First-principles data

Formula & Symmetry & Method & Cell volume [Å³] & Number of atoms in the cell & Volume per atom [Å³] \\
\hline
SnGeSiC7 & Cm & r2SCAN meta-GGA & 192.7 & 20 & 9.635 \\